Formula, Symmetry, Case, Functional, Remark, Result
orthorhombic calcium metatantalate, -, -, r2SCAN, -, maximum phonon wavenumber 906 cm-1; phonon band center 366 cm-1; Debye temperature from the mean phonon frequency 703 K; width of the largest phonon bandgap 45 cm-1; ZPVE 68.2 meV/atom; constant-volume specific heat capacity at 298 K 0.342 J/g·K
Rb2PbCr2O8, R-3m, "(0001) surface, ending in Rb over 3 O, from the bulk band edges", r2SCAN, -, conduction band minimum below the vacuum level 1.92 eV
YGe2TaO8, I-4m2, -, r²SCAN shifted to the HSE06 gap, -, refractive index in the long-wavelength limit 1.95; ion-clamped dielectric constant 3.81; index of refraction n for 589 nm light 1.99; birefringence Δn at long wavelengths 0.106; Δn at 589 nm 0.109; Abbe value 41
Fe2Co2NiIrAl2, "P-4m2, no. 115", -, r2SCAN, -, average volume of iron atoms by Bader partitioning 10.6 Å³; average volume of cobalt atoms by Bader partitioning 13.7 Å³; average volume of nickel atoms by Bader partitioning 15.5 Å³; average volume of iridium atoms by Bader partitioning 22.8 Å³; average volume of aluminum atoms by Bader partitioning 5.4 Å³
TiFeRuGe, "F-43m, no. 216", -, r2SCAN, without LO-TO splitting, highest phonon wavenumber at q = 0 (without LO–TO splitting) 273 cm-1
AgCd3Zr3F20, P63/m, -, r2SCAN, -, magnetization M 0.00 μB per atom
CoPt4, "R-3m, no. 166", -, r2SCAN, without LO-TO splitting, highest phonon wavenumber at q = 0 (without LO–TO splitting) 269 cm-1
AgNiCo3O8, R-3m, -, HSE06, -, calculated band-gap energy 1.59 eV
In2Se, P-3m1, -, LDA (VWN), doubtful, mean magnitude of the group velocity on the Fermi surface 7.503 10⁵ m/s
Cs2Ti(BO3)2, "R-3m, no. 166", -, HSE06, -, calculated band-gap energy 3.67 eV
Ta2Mn, "I4/mmm, no. 139", -, HSE06, -, formation energy per atom 0.25 eV atom⁻¹
monoclinic CuNb13O33, "C2/m, monoclinic", "Dy dopant on a Cu site, optimal growth conditions for forming the defect", r²SCAN with HSE06 band edges, "further charges may be stable; By its imaginary polar vibration the perfect crystal would distort at 0 K, and these numbers are for the undistorted form", defect formation energy E^f for a mid-gap Fermi level 1.44 eV
Ag2Se2O7, P21/c, -, r2SCAN, -, occupation n_4d per Ag atom 9.9; Ag 4d-band center vs. VBM (occupied states) -1.29 eV; occupation n_4p per Se atom 1.4; Se 4p-band center vs. VBM (occupied states) -6.70 eV; occupation n_2p per O atom 4.8; O 2p-band center vs. VBM (occupied states) -3.92 eV
CsTmZnTe3, Cmcm, "Tm vacancy, in the growth that favours it most", r²SCAN+rVV10 with HSE06 band edges, further charges may be stable, defect formation energy at the valence band maximum (q = +1) 1.40 eV; defect formation energy at the valence band maximum (q = 0) 2.08 eV; defect formation energy at the valence band maximum (q = -1) 2.44 eV; defect formation energy at the valence band maximum (q = -2) 3.09 eV; defect formation energy at the valence band maximum (q = -3) 4.25 eV
CsMoO3(IO3), Pna21, -, r2SCAN, -, largest electro-optic tensor element r_ij 35.1 pm/V; largest EO figure of merit n³r 273 pm/V; highest n³r normalized by the relative permittivity in the field direction 14.4 pm/V
NaCuF2, R-3m, -, PBEsol+U, -, atomic volume 14.4 A^3/atom
RbTlS, "Pnma, no. 62", -, r²SCAN+rVV10, -, zz component of the S electric-field-gradient tensor in its principal axis system -2.10 ×10²¹ V/m²; asymmetry parameter of the electric field gradient at S 0.57; magnitude of e²qQ/h at the S site 3.52 MHz; highest nuclear quadrupole resonance frequency of sulfur 1.86 MHz
Zr3TaSe7Te, "Cm, no. 8", "2D sheet, 2-layer slab", r²SCAN+D3(BJ), -, cleavage energy 0.39 J m⁻²
HfPSe, "P4/nmm, no. 129", -, r²SCAN+rVV10, -, real part of the relative permittivity at 633 nm 4.7; ε_2 at 633 nm 7.0
Sc4TaN5, "C2/m, no. 12", -, r2SCAN, -, shear modulus of elasticity 183 GPa; E 439 GPa
TaPt2Ni, "I4/mmm, no. 139", -, SCAN, -, calculated band-gap energy 0.00 eV
CsCaI3 (caesium calcium iodide), "R-3c, no. 167", "neutral I interstitial (I_{i}), 30-atom cell, chemical potentials of the pure elements", SevenNet-0 (machine-learned potential), "doubtful: the cell, or its vacuum, may be too small for this result", formation energy -0.14 eV
CsVS2O8, "P-3, no. 147", -, r2SCAN, -, largest local magnetic moment (spin contribution) 1.673 μ_B
Bi2Sb2S3, "R-3m, no. 166", -, r²SCAN+rVV10, -, C11 94.4 GPa; C12 30.1 GPa; C13 25.6 GPa; C33 29.0 GPa; C44 23.0 GPa; C14 13.5 GPa